First-principles data

When CuCrBaAs2 in No. 119 is calculated with r2SCAN (remark: metallic, and in good metals electrons carry most of the heat), the Pugh's ratio B/G is 2.02, the compressional wave velocity is 4.02 km s⁻¹, the shear-wave speed c_s is 2.20 km s⁻¹, the mean acoustic wave velocity is 2.45 km s⁻¹, the Debye temperature θ_D is 260 K and the lower limit of lattice thermal conductivity is 0.59 W m⁻¹ K⁻¹.
We ran r2SCAN on Ga2InPd2 in No. 164 (remark: metallic, and in good metals electrons carry most of the heat) and found that its Pugh's ratio B/G is 3.12, its compressional wave velocity is 4.19 km s⁻¹, its shear-wave speed c_s is 1.98 km s⁻¹, its mean acoustic wave velocity is 2.23 km s⁻¹, its Debye temperature θ_D is 255 K and its lower limit of lattice thermal conductivity is 0.67 W m⁻¹ K⁻¹.
We ran r2SCAN on Al7S10 in No. 155 and found that its Pugh's ratio B/G is 1.19, its compressional wave velocity is 4.98 km s⁻¹, its shear-wave speed c_s is 3.13 km s⁻¹, its mean acoustic wave velocity is 3.45 km s⁻¹, its Debye temperature θ_D is 362 K and its lower limit of lattice thermal conductivity is 0.78 W m⁻¹ K⁻¹.
We ran r2SCAN+U+rVV10 on C2H9Cl2NNiO4 in P21 and found that its Pugh's ratio B/G is 2.10, its compressional wave velocity is 4.78 km s⁻¹, its shear-wave speed c_s is 2.58 km s⁻¹, its mean acoustic wave velocity is 2.88 km s⁻¹, its Debye temperature θ_D is 405 K and its lower limit of lattice thermal conductivity is 1.2 W m⁻¹ K⁻¹.
We ran r2SCAN on PtCuS2 in No. 53 (remark: metallic, and in good metals electrons carry most of the heat) and found that its Pugh's ratio B/G is 4.57, its compressional wave velocity is 4.32 km s⁻¹, its shear-wave speed c_s is 1.78 km s⁻¹, its mean acoustic wave velocity is 2.01 km s⁻¹, its Debye temperature θ_D is 227 K and its lower limit of lattice thermal conductivity is 0.63 W m⁻¹ K⁻¹.
When InSn4Te5 in R-3m is calculated with r2SCAN+rVV10 (remark: metallic, and in good metals electrons carry most of the heat), the Pugh's ratio B/G is 1.90, the compressional wave velocity is 3.48 km s⁻¹, the shear-wave speed c_s is 1.94 km s⁻¹, the mean acoustic wave velocity is 2.16 km s⁻¹, the Debye temperature θ_D is 204 K and the lower limit of lattice thermal conductivity is 0.41 W m⁻¹ K⁻¹.
When La3SeS2 in Immm is calculated with r2SCAN+rVV10 (remark: metallic, and in good metals electrons carry most of the heat), the Pugh's ratio B/G is 2.11, the compressional wave velocity is 4.79 km s⁻¹, the shear-wave speed c_s is 2.58 km s⁻¹, the mean acoustic wave velocity is 2.88 km s⁻¹, the Debye temperature θ_D is 289 K and the lower limit of lattice thermal conductivity is 0.63 W m⁻¹ K⁻¹.
We ran r2SCAN+rVV10 on 3R-Lu2CCl2 and found that its Pugh's ratio B/G is 1.56, its compressional wave velocity is 3.44 km s⁻¹, its shear-wave speed c_s is 2.02 km s⁻¹, its mean acoustic wave velocity is 2.24 km s⁻¹, its Debye temperature θ_D is 246 K and its lower limit of lattice thermal conductivity is 0.56 W m⁻¹ K⁻¹.
We ran r2SCAN on Zr4Pd2In5 in P2/m (remark: metallic, and in good metals electrons carry most of the heat) and found that its Pugh's ratio B/G is 2.02, its compressional wave velocity is 4.48 km s⁻¹, its shear-wave speed c_s is 2.44 km s⁻¹, its mean acoustic wave velocity is 2.73 km s⁻¹, its Debye temperature θ_D is 294 K and its lower limit of lattice thermal conductivity is 0.68 W m⁻¹ K⁻¹.
We ran r2SCAN on cubic perovskite EuCsF3 and found that its Pugh's ratio B/G is 2.20, its compressional wave velocity is 3.77 km s⁻¹, its shear-wave speed c_s is 2.01 km s⁻¹, its mean acoustic wave velocity is 2.24 km s⁻¹, its Debye temperature θ_D is 239 K and its lower limit of lattice thermal conductivity is 0.55 W m⁻¹ K⁻¹.
We ran r2SCAN on BiCdSrH in No. 129 and found that its Pugh's ratio B/G is 1.79, its compressional wave velocity is 3.01 km s⁻¹, its shear-wave speed c_s is 1.70 km s⁻¹, its mean acoustic wave velocity is 1.89 km s⁻¹, its Debye temperature θ_D is 195 K and its lower limit of lattice thermal conductivity is 0.43 W m⁻¹ K⁻¹.
When RhLaTe in No. 216 is calculated with r2SCAN+rVV10, the Pugh's ratio B/G is 2.76, the compressional wave velocity is 4.20 km s⁻¹, the shear-wave speed c_s is 2.08 km s⁻¹, the mean acoustic wave velocity is 2.33 km s⁻¹, the Debye temperature θ_D is 237 K and the lower limit of lattice thermal conductivity is 0.54 W m⁻¹ K⁻¹.
We ran r2SCAN on PdNi4Hf in No. 216 (remark: metallic, and in good metals electrons carry most of the heat) and found that its Pugh's ratio B/G is 2.08, its compressional wave velocity is 5.48 km s⁻¹, its shear-wave speed c_s is 2.97 km s⁻¹, its mean acoustic wave velocity is 3.31 km s⁻¹, its Debye temperature θ_D is 424 K and its lower limit of lattice thermal conductivity is 1.2 W m⁻¹ K⁻¹.
When Ca2Zn3Ga4Sn in P-4m2 is calculated with r2SCAN (remark: metallic, and in good metals electrons carry most of the heat), the Pugh's ratio B/G is 1.67, the compressional wave velocity is 4.44 km s⁻¹, the shear-wave speed c_s is 2.56 km s⁻¹, the mean acoustic wave velocity is 2.84 km s⁻¹, the Debye temperature θ_D is 312 K and the lower limit of lattice thermal conductivity is 0.72 W m⁻¹ K⁻¹.
When AlRhVTi in No. 216 is calculated with r2SCAN, the Pugh's ratio B/G is 1.61, the compressional wave velocity is 6.95 km s⁻¹, the shear-wave speed c_s is 4.05 km s⁻¹, the mean acoustic wave velocity is 4.49 km s⁻¹, the Debye temperature θ_D is 548 K and the lower limit of lattice thermal conductivity is 1.4 W m⁻¹ K⁻¹.
We ran r2SCAN+rVV10 on Cd3(C4O4)2(OH)2 in C2/m and found that its Pugh's ratio B/G is 2.76, its compressional wave velocity is 4.63 km s⁻¹, its shear-wave speed c_s is 2.29 km s⁻¹, its mean acoustic wave velocity is 2.57 km s⁻¹, its Debye temperature θ_D is 338 K and its lower limit of lattice thermal conductivity is 1.0 W m⁻¹ K⁻¹.
When In7Au4Sr3 in No. 12 is calculated with r2SCAN (remark: metallic, and in good metals electrons carry most of the heat), the Pugh's ratio B/G is 2.48, the compressional wave velocity is 3.23 km s⁻¹, the shear-wave speed c_s is 1.65 km s⁻¹, the mean acoustic wave velocity is 1.85 km s⁻¹, the Debye temperature θ_D is 189 K and the lower limit of lattice thermal conductivity is 0.43 W m⁻¹ K⁻¹.
When SnY4Sb2Se in No. 10 is calculated with r2SCAN+rVV10 (remark: metallic, and in good metals electrons carry most of the heat), the Pugh's ratio B/G is 1.67, the compressional wave velocity is 4.49 km s⁻¹, the shear-wave speed c_s is 2.59 km s⁻¹, the mean acoustic wave velocity is 2.88 km s⁻¹, the Debye temperature θ_D is 281 K and the lower limit of lattice thermal conductivity is 0.58 W m⁻¹ K⁻¹.
When tetragonal perovskite CoBiO3 is calculated with r2SCAN+U, the Pugh's ratio B/G is 2.27, the compressional wave velocity is 4.21 km s⁻¹, the shear-wave speed c_s is 2.22 km s⁻¹, the mean acoustic wave velocity is 2.48 km s⁻¹, the Debye temperature θ_D is 313 K and the lower limit of lattice thermal conductivity is 0.86 W m⁻¹ K⁻¹.
We ran r2SCAN on AlAu2Hf3 in No. 227 (remark: metallic, and in good metals electrons carry most of the heat) and found that its Pugh's ratio B/G is 2.79, its compressional wave velocity is 3.90 km s⁻¹, its shear-wave speed c_s is 1.92 km s⁻¹, its mean acoustic wave velocity is 2.16 km s⁻¹, its Debye temperature θ_D is 241 K and its lower limit of lattice thermal conductivity is 0.60 W m⁻¹ K⁻¹.
We ran r2SCAN on LiZnAlF6 in P-31c and found that its Pugh's ratio B/G is 1.97, its compressional wave velocity is 5.16 km s⁻¹, its shear-wave speed c_s is 2.84 km s⁻¹, its mean acoustic wave velocity is 3.16 km s⁻¹, its Debye temperature θ_D is 429 K and its lower limit of lattice thermal conductivity is 1.3 W m⁻¹ K⁻¹.
When PtPdBaO6 in No. 149 is calculated with r2SCAN, the Pugh's ratio B/G is 2.75, the compressional wave velocity is 4.63 km s⁻¹, the shear-wave speed c_s is 2.29 km s⁻¹, the mean acoustic wave velocity is 2.57 km s⁻¹, the Debye temperature θ_D is 309 K and the lower limit of lattice thermal conductivity is 0.84 W m⁻¹ K⁻¹.
We ran r2SCAN on MgGeIrO6 in P-31c and found that its Pugh's ratio B/G is 1.83, its compressional wave velocity is 6.04 km s⁻¹, its shear-wave speed c_s is 3.40 km s⁻¹, its mean acoustic wave velocity is 3.78 km s⁻¹, its Debye temperature θ_D is 512 K and its lower limit of lattice thermal conductivity is 1.5 W m⁻¹ K⁻¹.
We ran r2SCAN on AuBa2Si3 in No. 69 (remark: metallic, and in good metals electrons carry most of the heat) and found that its Pugh's ratio B/G is 1.41, its compressional wave velocity is 4.55 km s⁻¹, its shear-wave speed c_s is 2.75 km s⁻¹, its mean acoustic wave velocity is 3.04 km s⁻¹, its Debye temperature θ_D is 304 K and its lower limit of lattice thermal conductivity is 0.63 W m⁻¹ K⁻¹.
We ran r2SCAN on YNaS2 in No. 166 and found that its Pugh's ratio B/G is 1.48, its compressional wave velocity is 5.39 km s⁻¹, its shear-wave speed c_s is 3.21 km s⁻¹, its mean acoustic wave velocity is 3.56 km s⁻¹, its Debye temperature θ_D is 374 K and its lower limit of lattice thermal conductivity is 0.82 W m⁻¹ K⁻¹.
When GaEu3P3 in No. 64 is calculated with r2SCAN+rVV10 (remark: metallic, and in good metals electrons carry most of the heat), the Pugh's ratio B/G is 1.74, the compressional wave velocity is 4.10 km s⁻¹, the shear-wave speed c_s is 2.34 km s⁻¹, the mean acoustic wave velocity is 2.60 km s⁻¹, the Debye temperature θ_D is 268 K and the lower limit of lattice thermal conductivity is 0.58 W m⁻¹ K⁻¹.
As measured, SnMg2O4 (Fd-3m) has a longitudinal speed of sound of 6.83 km/s (spinel, polycrystal) and a transverse speed of sound of 3.91 km/s (spinel, polycrystal). When normal spinel SnMg2O4 in No. 227 is calculated with r2SCAN, the Pugh's ratio B/G is 2.16, the compressional wave velocity is 7.23 km s⁻¹, the shear-wave speed c_s is 3.87 km s⁻¹, the mean acoustic wave velocity is 4.32 km s⁻¹, the Debye temperature θ_D is 574 K and the lower limit of lattice thermal conductivity is 1.7 W m⁻¹ K⁻¹.
We ran r2SCAN+rVV10 on C6H8FeN8O2S2 in No. 15 and found that its Pugh's ratio B/G is 2.48, its compressional wave velocity is 4.31 km s⁻¹, its shear-wave speed c_s is 2.21 km s⁻¹, its mean acoustic wave velocity is 2.47 km s⁻¹, its Debye temperature θ_D is 330 K and its lower limit of lattice thermal conductivity is 0.97 W m⁻¹ K⁻¹.
When Y2TiPt3Si4 in P-4m2 is calculated with r2SCAN (remark: metallic, and in good metals electrons carry most of the heat), the Pugh's ratio B/G is 2.67, the compressional wave velocity is 5.12 km s⁻¹, the shear-wave speed c_s is 2.56 km s⁻¹, the mean acoustic wave velocity is 2.87 km s⁻¹, the Debye temperature θ_D is 330 K and the lower limit of lattice thermal conductivity is 0.85 W m⁻¹ K⁻¹.
When C25H32N2O7 in No. 1 is calculated with r2SCAN+rVV10, the Pugh's ratio B/G is 2.09, the compressional wave velocity is 3.44 km s⁻¹, the shear-wave speed c_s is 1.86 km s⁻¹, the mean acoustic wave velocity is 2.07 km s⁻¹, the Debye temperature θ_D is 300 K and the lower limit of lattice thermal conductivity is 0.94 W m⁻¹ K⁻¹.
We ran r2SCAN on Al2Se3 in Cc and found that its Pugh's ratio B/G is 1.44, its compressional wave velocity is 4.08 km s⁻¹, its shear-wave speed c_s is 2.45 km s⁻¹, its mean acoustic wave velocity is 2.71 km s⁻¹, its Debye temperature θ_D is 274 K and its lower limit of lattice thermal conductivity is 0.58 W m⁻¹ K⁻¹.
We ran r2SCAN+rVV10 on UAsTe in No. 129 (remark: metallic, and in good metals electrons carry most of the heat) and found that its Pugh's ratio B/G is 1.74, its compressional wave velocity is 3.72 km s⁻¹, its shear-wave speed c_s is 2.12 km s⁻¹, its mean acoustic wave velocity is 2.36 km s⁻¹, its Debye temperature θ_D is 238 K and its lower limit of lattice thermal conductivity is 0.51 W m⁻¹ K⁻¹.